Calculated properties

At the EAM (force field) level, tetragonal NiCu₄Al₂ (I4mm, tetragonal) (remark: doubtful: it relaxed to a cell whose proportions differ from the given one's by over 8%) shows a volume of 13.4 Å³/atom. According to r2SCAN, tetragonal Mn₃Ni₄Ga (P4/mmm, tetragonal) (remark: the magnetic order is undecided) has a largest atomic moment of 3.80 μB, a magnetisation of 1.72 T, a size of the spin polarisation at Fermi level of 31 % and a lead of parallel spins over the best other order of 0.0 meV per magnetic atom. At the r2SCAN level, CaLa2RuC4 (C2/m) shows a field gradient Vzz (Ca) of 8.06 ×10²¹ V/m², a field gradient's asymmetry (Ca) of 0.23, a quadrupole coupling size (Ca) of 7.95 MHz, a highest NQR line (Ca) of 1.70 MHz, a field gradient Vzz (La) of -12.3 ×10²¹ V/m² and a field gradient's asymmetry (La) of 0.07. According to r2SCAN+rVV10, monoclinic LiTlY₂Cl₈ (P2/m, monoclinic) has a mean Bader basin volume (Li) of 4.1 Å³, a mean Bader basin volume (Tl) of 30.0 Å³, a mean Bader basin volume (Y) of 14.3 Å³ and a mean Bader basin volume (Cl) of 33.6 Å³. At the r2SCAN level, monoclinic CsUO₂(SeO₃)Cl (P2₁/c, monoclinic) shows a bulk modulus of 15 GPa. At the r2SCAN level, tetragonal V₄FeRh (P4/mmm, tetragonal) shows a mean Bader basin volume (V) of 11.5 Å³, a mean Bader basin volume (Fe) of 14.9 Å³ and a mean Bader basin volume (Rh) of 18.3 Å³. At the r2SCAN level, ZnAl (R-3m) shows a volume of 15.3 Å³/atom. According to r2SCAN, rhombohedral LuCu₃S₃ (R3̄, rhombohedral) has a r2SCAN gap without the coupling of 1.70 eV. Experiment gives LuCu3S3 (trigonal, P-3) a band gap of 1.5 eV (thermal gap from conductivity). At the r2SCAN+rVV10 level, orthorhombic BaIn₂SnBi₂ (Pmc2₁, orthorhombic) shows a mean Bader charge (Ba) of 1.21 e, a mean Bader charge (In) of 0.10 e, a mean Bader charge (Sn) of -0.24 e and a mean Bader charge (Bi) of -0.59 e. According to r2SCAN, the tetragonal Ti₂Si(101) surface (I4/mcm, tetragonal) has a work function of 3.57 eV. At the HSE06 + spin-orbit coupling level, rhombohedral Cu₂MgRh₄S₈ (R3̄m, rhombohedral) shows a undoped Seebeck coefficient (600 K) of -598 μV/K and a undoped Seebeck coefficient (900 K) of -432 μV/K. According to r2SCAN, Ba_K in orthorhombic CsKZnSn (Amm2, orthorhombic) (substitution level 1/8) has a lattice constant a of 6.577 Å, a lattice constant b of 11.59 Å, a lattice constant c of 8.504 Å, a mean distance from the doped site to its 15 nearest neighbours of 4.184 Å and a change in volume per atom of -0.736 %. According to r2SCAN, tetragonal HfTiPd₄Zn₂ (P4/mmm, tetragonal) has an interband ε2 (0.5 eV) of 81, an interband ε2 (0.75 eV) of 57, an interband ε2 (1 eV) of 25, an interband ε2 (1.25 eV) of 13, an interband ε2 (1.5 eV) of 12 and an interband ε2 (2 eV) of 12. At the LDA level, a two-dimensional (2D) nanosheet of monoclinic GaAl₂Te₃ (C2/m, monoclinic) (number of layers: 2) shows a surface ionization energy of 4.94 eV. According to r2SCAN, orthorhombic La₂Al₂GeS₈ (Cmc2₁, orthorhombic) has a strongest Raman line of 340 cm-1, a strongest Raman line percent of area of 25, a strongest Raman line efficiency of 800 ×10⁻⁹ per cm per sr, a total Raman efficiency of 3200 ×10⁻⁹ per cm per sr and a mean electronic permittivity of 5.93. At the r2SCAN with HSE06 band edges level, Tb_Zn in monoclinic Zn₂Sn₂As₃N (C2, monoclinic) (in equilibrium with the competing phases the host would decompose into) shows a formation energy with Fermi level at valence band top (charge +1) of 1.58 eV and a formation energy with Fermi level at valence band top (charge 0) of 1.85 eV. According to HSE06 + spin-orbit coupling, the interface of GaP₁₋ₓSbₓ (x = 0.0625) with GaP₁₋ₓSbₓ (x = 0.1875), coherently strained to (001)-oriented GaP has an electron barrier from the first layer into the second of -0.086 eV, a hole barrier from the first layer into the second of -0.366 eV, a computed first layer's gap of 1.892 eV and a computed second layer's gap of 1.440 eV. According to r2SCAN, CaZn2Ge2 (C2/m) has a quadrupole coupling size (Zn) of 4.85 MHz, a highest NQR line (Zn) of 1.42 MHz, a field gradient Vzz (Ge) of 7.27 ×10²¹ V/m², a field gradient's asymmetry (Ge) of 0.26, a quadrupole coupling size (Ge) of 34.4 MHz and a highest NQR line (Ge) of 5.71 MHz. At the HSE06 level, Si2Te3S (Cm) shows a computed band gap of 1.38 eV. At the HSE06 + spin-orbit coupling level, electrons as charge carriers in trigonal Ca₃Ga₃TaSi₂O₁₄ (catangasite) (P321, trigonal) shows a highest power factor over relaxation time (with a coefficient of at least 100 microvolt per K, 300 K) of 4.3 ×10¹⁰ W/(m K² s). At the r2SCAN+U+rVV10 level, K2WOCl5 (I4mm) shows a mean Bader charge (K) of 0.89 e, a mean Bader charge (W) of 2.46 e, a mean Bader charge (O) of -0.92 e and a mean Bader charge (Cl) of -0.66 e. According to r2SCAN+U+rVV10, triclinic BeInVF₆ (P1, triclinic) has an electron mass (at 6° from [011]) of 13 m_e and an electron mass (at 19° from the normal to the bc plane) of 35 m_e. At the r2SCAN+rVV10 level, C10H14DyN3O10 (P-1) shows a mean electron effective mass of 24.00 m_e. At the r2SCAN level, orthorhombic TiNb₅Co₄Ni₂ (Imm2, orthorhombic) shows a computed band gap of 0.00 eV. According to PBEsol, MnPtCo3Ni3 (Amm2) (+0.5% biaxial strain in the (010) plane) has a lattice constant a of 3.605 Å, a lattice constant b of 6.975 Å, a lattice constant c of 7.239 Å, a density of 11.00 g/cm³, a mean distance to the nearest neighbour of 2.480 Å and a shortest distance from Mn to its first shell of neighbours of 2.480 Å. According to r2SCAN+rVV10, trigonal WMo₃Te₂Se₂S₄ (P3m1, trigonal) (calculated at 600 K) has a median speed (heat carriers along the best direction) of 2.4 km/s and a median lifetime (heat carriers along the best direction) of 18 ps. According to r2SCAN, cubic LuInF₆ (Fm3̄m, cubic) has an electron density of states mass of 0.60 m_e, an effective density of conduction states at 300 K of 1.2e+19 per cm³, a distance to the next conduction band of 3.48 eV, a hole mass of 6.4 m_e, a hole density of states mass of 28 m_e and an effective density of valence states at 300 K of 3.7e+21 per cm³. At the LDA level, hexagonal CdHfZn₄ (P6/mmm, hexagonal) shows a density of states within about 0.2 eV of the Fermi level of 0.288 states/eV per atom. According to r2SCAN+rVV10, the monoclinic Cu₂HgGeTeS₃(001) surface (Cm, monoclinic) has a surface energy of 0.47 J/m2. At the r2SCAN level, NiAs-type rhodium monotelluride shows a unscreened plasma energy of free electrons of 5.71 eV, a least unscreened plasma energy over polarisations of 5.19 eV, a lowest plasmon of 6.98 eV, a plasmonic quality −ε1/ε2 at 633 nm of 0.47, a sunlight absorbed by an opaque piece of 35 % and a daylight through a 10 nm film of 35 %. According to PET-OMat-S (machine-learned potential), V2CrMo (P4/mmm) has a lowest optical phonon at the zone centre (negative if imaginary) of 212.0 cm⁻¹. According to r2SCAN, orthorhombic HoNiC₂ (Amm2, orthorhombic) has a colour CIELAB (L*) of 69, a colour CIELAB (a*) of 3, a colour CIELAB (b*) of 9 and a colour CIELAB (C*) of 10.